DFT results

* ScHf₅ [P6̄2m]: DFT (LDA) DOS within ~0.2 eV of EF 0.696 states/eV per atom
* Ru₂CuAl₃ [P4/mmm]: r2SCAN+SOC DOS within ~0.2 eV of EF 0.318 states/eV per atom
* Ti3Ir2NiAl3 [P-62m], +1.5% biaxial strain in the (0001) plane: WC DOS within ~0.2 eV of EF 0.424 states/eV per atom
* SrPd₂Bi [Pna2₁], (1 0 0) surface plane, 11.6 Å film: DFT-PBEsol DOS within ~0.2 eV of EF 0.319 states/eV per atom